Simulation summary

formula  symmetry  system  functional  remark  result
Sr3SnSe4  P4/mmm, tetragonal  negative charge carriers (e⁻)  HSE06+SOC  -  Seebeck coefficient at 300 K (doping 1e+18 per cm³) -417 μV/K; Seebeck coefficient at 300 K (doping 1e+19 per cm³) -221 μV/K; Seebeck coefficient at 300 K (doping 1e+20 per cm³) -55 μV/K
rhombohedral Al4C3  -  free holes  HSE06+SOC  -  Seebeck coefficient at 300 K (doping 1e+18 per cm³) 662 μV/K; Seebeck coefficient at 300 K (doping 1e+19 per cm³) 464 μV/K; Seebeck coefficient at 300 K (doping 1e+20 per cm³) 268 μV/K; Seebeck coefficient at 300 K (doping 1e+21 per cm³) 89 μV/K
Ag2SiSe3  Cc, monoclinic  negative charge carriers (e⁻)  HSE06+SOC  -  Seebeck coefficient at 300 K (doping 1e+18 per cm³) -298 μV/K; Seebeck coefficient at 300 K (doping 1e+19 per cm³) -124 μV/K; Seebeck coefficient at 300 K (doping 1e+20 per cm³) -33 μV/K
BaPd(SeO3)2  C2/c, monoclinic  negative charge carriers (e⁻)  r²SCAN+SOC  -  Seebeck coefficient at 300 K (doping 1e+18 per cm³) -744 μV/K; Seebeck coefficient at 300 K (doping 1e+19 per cm³) -545 μV/K; Seebeck coefficient at 300 K (doping 1e+20 per cm³) -347 μV/K; Seebeck coefficient at 300 K (doping 1e+21 per cm³) -146 μV/K
Ba5BiSbO2  P4/mmm, tetragonal  negative charge carriers (e⁻)  HSE06+SOC  -  Seebeck coefficient at 300 K (doping 1e+18 per cm³) -328 μV/K; Seebeck coefficient at 300 K (doping 1e+19 per cm³) -150 μV/K; Seebeck coefficient at 300 K (doping 1e+20 per cm³) -45 μV/K
AsOF3  P1  holes  HSE06+SOC  -  Seebeck coefficient at 300 K (doping 1e+18 per cm³) 698 μV/K; Seebeck coefficient at 300 K (doping 1e+19 per cm³) 500 μV/K; Seebeck coefficient at 300 K (doping 1e+20 per cm³) 303 μV/K; Seebeck coefficient at 300 K (doping 1e+21 per cm³) 120 μV/K
Tl2O  R-3m, rhombohedral  free holes  HSE06+SOC  -  Seebeck coefficient at 300 K (doping 1e+18 per cm³) 580 μV/K; Seebeck coefficient at 300 K (doping 1e+19 per cm³) 382 μV/K; Seebeck coefficient at 300 K (doping 1e+20 per cm³) 190 μV/K; Seebeck coefficient at 300 K (doping 1e+21 per cm³) 55 μV/K
CuInSiTe4  I-4, tetragonal  free holes  HSE06+SOC  -  Seebeck coefficient at 300 K (doping 1e+18 per cm³) 368 μV/K; Seebeck coefficient at 300 K (doping 1e+19 per cm³) 199 μV/K; Seebeck coefficient at 300 K (doping 1e+20 per cm³) 116 μV/K; Seebeck coefficient at 300 K (doping 1e+21 per cm³) 50 μV/K
Ba2AuAs  Fm-3m  holes  HSE06+SOC  -  Seebeck coefficient at 300 K (doping 1e+18 per cm³) 534 μV/K; Seebeck coefficient at 300 K (doping 1e+19 per cm³) 337 μV/K; Seebeck coefficient at 300 K (doping 1e+20 per cm³) 156 μV/K; Seebeck coefficient at 300 K (doping 1e+21 per cm³) 72 μV/K
CaLaON  P4/mmm, tetragonal  negative charge carriers (e⁻)  HSE06+SOC  -  Seebeck coefficient at 300 K (doping 1e+18 per cm³) -400 μV/K; Seebeck coefficient at 300 K (doping 1e+19 per cm³) -209 μV/K; Seebeck coefficient at 300 K (doping 1e+20 per cm³) -67 μV/K
spinel CdIn2O4  Fd-3m  electrons  r²SCAN+SOC  -  Seebeck coefficient at 300 K (doping 1e+18 per cm³) -289 μV/K; Seebeck coefficient at 300 K (doping 1e+19 per cm³) -118 μV/K; Seebeck coefficient at 300 K (doping 1e+20 per cm³) -31 μV/K
Ag2ZnSnTeS3  Cm, monoclinic  negative charge carriers (e⁻)  r²SCAN+SOC  The undoped crystal's own electrons and holes change the coefficient by 10 μV/K or more up to 10¹⁸ per cm³ at 600 K and up to 10¹⁹ at 900 K, and the second set's often at heavier doping and lower temperature too. Those values hang on the gap, and on giving electrons and holes the same relaxation time. r2SCAN usually makes a gap too narrow. HSE06 gives these bands a gap of 0.89 eV  Seebeck coefficient at 300 K (doping 1e+18 per cm³) -240 μV/K; Seebeck coefficient at 300 K (doping 1e+19 per cm³) -88 μV/K; Seebeck coefficient at 300 K (doping 1e+20 per cm³) -34 μV/K
Nb12WO33  C2  electrons  r²SCAN+SOC  -  Seebeck coefficient at 300 K (doping 1e+18 per cm³) -508 μV/K; Seebeck coefficient at 300 K (doping 1e+19 per cm³) -312 μV/K; Seebeck coefficient at 300 K (doping 1e+20 per cm³) -130 μV/K; Seebeck coefficient at 300 K (doping 1e+21 per cm³) -19 μV/K
α-SnSe  Pnma, orthorhombic  free holes  r²SCAN+SOC  The undoped crystal's own electrons and holes change the coefficient by 10 μV/K or more up to 10¹⁸ per cm³ at 900 K, and the second set's often at heavier doping and lower temperature too. Those values hang on the gap, and on giving electrons and holes the same relaxation time. r2SCAN usually makes a gap too narrow. HSE06 gives these bands a gap of 1.01 eV  Seebeck coefficient at 300 K (doping 1e+18 per cm³) 487 μV/K; Seebeck coefficient at 300 K (doping 1e+19 per cm³) 293 μV/K; Seebeck coefficient at 300 K (doping 1e+20 per cm³) 131 μV/K; Seebeck coefficient at 300 K (doping 1e+21 per cm³) 28 μV/K
Rb2Pt3S4  Fmmm, orthorhombic  free holes  r²SCAN+SOC  -  Seebeck coefficient at 300 K (doping 1e+18 per cm³) 527 μV/K; Seebeck coefficient at 300 K (doping 1e+19 per cm³) 332 μV/K; Seebeck coefficient at 300 K (doping 1e+20 per cm³) 164 μV/K; Seebeck coefficient at 300 K (doping 1e+21 per cm³) 73 μV/K
C2H9NO6P2  P-1  electrons  HSE06+SOC  -  Seebeck coefficient at 300 K (doping 1e+18 per cm³) -459 μV/K; Seebeck coefficient at 300 K (doping 1e+19 per cm³) -265 μV/K; Seebeck coefficient at 300 K (doping 1e+20 per cm³) -101 μV/K; Seebeck coefficient at 300 K (doping 1e+21 per cm³) -21 μV/K
CdCON2H4Cl2  P-1, triclinic  negative charge carriers (e⁻)  r²SCAN+SOC  -  Seebeck coefficient at 300 K (doping 1e+18 per cm³) -429 μV/K; Seebeck coefficient at 300 K (doping 1e+19 per cm³) -236 μV/K; Seebeck coefficient at 300 K (doping 1e+20 per cm³) -83 μV/K; Seebeck coefficient at 300 K (doping 1e+21 per cm³) -15 μV/K
MgGa2SiAs4  I-42m, tetragonal  negative charge carriers (e⁻)  HSE06+SOC  -  Seebeck coefficient at 300 K (doping 1e+18 per cm³) -316 μV/K; Seebeck coefficient at 300 K (doping 1e+19 per cm³) -158 μV/K; Seebeck coefficient at 300 K (doping 1e+20 per cm³) -52 μV/K
Ca2HfZrO6  P21/c  electrons  HSE06+SOC  -  Seebeck coefficient at 300 K (doping 1e+18 per cm³) -482 μV/K; Seebeck coefficient at 300 K (doping 1e+19 per cm³) -288 μV/K; Seebeck coefficient at 300 K (doping 1e+20 per cm³) -130 μV/K; Seebeck coefficient at 300 K (doping 1e+21 per cm³) -72 μV/K
Ca3Ta2O8  C2/c, monoclinic  negative charge carriers (e⁻)  r²SCAN+SOC  The electrons are so heavy that they may hop rather than move in bands, which the calculation assumes  Seebeck coefficient at 300 K (doping 1e+18 per cm³) -736 μV/K; Seebeck coefficient at 300 K (doping 1e+19 per cm³) -537 μV/K; Seebeck coefficient at 300 K (doping 1e+20 per cm³) -340 μV/K; Seebeck coefficient at 300 K (doping 1e+21 per cm³) -152 μV/K
LiInP2O7  P21, monoclinic  free holes  r²SCAN+SOC  The holes are so heavy that they may hop rather than move in bands, which the calculation assumes  Seebeck coefficient at 300 K (doping 1e+18 per cm³) 769 μV/K; Seebeck coefficient at 300 K (doping 1e+19 per cm³) 571 μV/K; Seebeck coefficient at 300 K (doping 1e+20 per cm³) 372 μV/K; Seebeck coefficient at 300 K (doping 1e+21 per cm³) 174 μV/K
BiO(NO3)  Aem2, orthorhombic  free holes  r²SCAN+SOC  The holes are so heavy that they may hop rather than move in bands, which the calculation assumes  Seebeck coefficient at 300 K (doping 1e+18 per cm³) 796 μV/K; Seebeck coefficient at 300 K (doping 1e+19 per cm³) 597 μV/K; Seebeck coefficient at 300 K (doping 1e+20 per cm³) 399 μV/K; Seebeck coefficient at 300 K (doping 1e+21 per cm³) 200 μV/K
RbHoSe2  R-3m  holes  r²SCAN+SOC  -  Seebeck coefficient at 300 K (doping 1e+18 per cm³) 444 μV/K; Seebeck coefficient at 300 K (doping 1e+19 per cm³) 253 μV/K; Seebeck coefficient at 300 K (doping 1e+20 per cm³) 103 μV/K; Seebeck coefficient at 300 K (doping 1e+21 per cm³) 33 μV/K
CoPSe  P21/c, monoclinic  negative charge carriers (e⁻)  r²SCAN+SOC  The undoped crystal's own electrons and holes change the coefficient by 10 μV/K or more up to 10¹⁸ per cm³ at 300 K, up to 10¹⁹ at 600 K and up to 10²⁰ at 900 K, and the second set's often at heavier doping and lower temperature too. Those values, of which some even have their sign reversed, hang on the gap, and on giving electrons and holes the same relaxation time. r2SCAN usually makes a gap too narrow. HSE06 gives these bands a gap of 0.92 eV  Seebeck coefficient at 300 K (doping 1e+18 per cm³) -513 μV/K; Seebeck coefficient at 300 K (doping 1e+19 per cm³) -381 μV/K; Seebeck coefficient at 300 K (doping 1e+20 per cm³) -196 μV/K; Seebeck coefficient at 300 K (doping 1e+21 per cm³) -64 μV/K
Sr2MgWN4  Pmmn, orthorhombic  negative charge carriers (e⁻)  HSE06+SOC  -  Seebeck coefficient at 300 K (doping 1e+18 per cm³) -546 μV/K; Seebeck coefficient at 300 K (doping 1e+19 per cm³) -348 μV/K; Seebeck coefficient at 300 K (doping 1e+20 per cm³) -158 μV/K; Seebeck coefficient at 300 K (doping 1e+21 per cm³) -35 μV/K
KMo3Se3  P63/m, hexagonal  free holes  HSE06+SOC  -  Seebeck coefficient at 300 K (doping 1e+18 per cm³) -1 μV/K; Seebeck coefficient at 300 K (doping 1e+19 per cm³) 4 μV/K
Na2W4O13  C2/m, monoclinic  free holes  HSE06+SOC  -  Seebeck coefficient at 300 K (doping 1e+18 per cm³) 698 μV/K; Seebeck coefficient at 300 K (doping 1e+19 per cm³) 499 μV/K; Seebeck coefficient at 300 K (doping 1e+20 per cm³) 300 μV/K; Seebeck coefficient at 300 K (doping 1e+21 per cm³) 97 μV/K
Cu2HfS3  P21/m  electrons  HSE06+SOC  -  Seebeck coefficient at 300 K (doping 1e+18 per cm³) -609 μV/K; Seebeck coefficient at 300 K (doping 1e+19 per cm³) -411 μV/K; Seebeck coefficient at 300 K (doping 1e+20 per cm³) -220 μV/K; Seebeck coefficient at 300 K (doping 1e+21 per cm³) -35 μV/K
FeSi  Pm-3m  electrons  r²SCAN+SOC  The undoped crystal's own electrons and holes change the coefficient by 10 μV/K or more up to 10²¹ per cm³ at 300 K, up to 10²¹ at 600 K and up to 10²¹ at 900 K, and the second set's often at heavier doping and lower temperature too. Those values, of which some even have their sign reversed, hang on the overlap, and on giving electrons and holes the same relaxation time  Seebeck coefficient at 300 K (doping 1e+18 per cm³) 17 μV/K; Seebeck coefficient at 300 K (doping 1e+19 per cm³) 17 μV/K; Seebeck coefficient at 300 K (doping 1e+20 per cm³) 14 μV/K; Seebeck coefficient at 300 K (doping 1e+21 per cm³) -18 μV/K
Sc2O2S  P63/mmc, hexagonal  negative charge carriers (e⁻)  r²SCAN+SOC  -  Seebeck coefficient at 300 K (doping 1e+18 per cm³) -530 μV/K; Seebeck coefficient at 300 K (doping 1e+19 per cm³) -333 μV/K; Seebeck coefficient at 300 K (doping 1e+20 per cm³) -152 μV/K; Seebeck coefficient at 300 K (doping 1e+21 per cm³) -40 μV/K
Mg3In2F8  C2/m, monoclinic  negative charge carriers (e⁻)  HSE06+SOC  -  Seebeck coefficient at 300 K (doping 1e+18 per cm³) -578 μV/K; Seebeck coefficient at 300 K (doping 1e+19 per cm³) -381 μV/K; Seebeck coefficient at 300 K (doping 1e+20 per cm³) -194 μV/K; Seebeck coefficient at 300 K (doping 1e+21 per cm³) -57 μV/K
BaCaMgSb2  Cmc21, orthorhombic  negative charge carriers (e⁻)  HSE06+SOC  -  Seebeck coefficient at 300 K (doping 1e+18 per cm³) -374 μV/K; Seebeck coefficient at 300 K (doping 1e+19 per cm³) -186 μV/K; Seebeck coefficient at 300 K (doping 1e+20 per cm³) -56 μV/K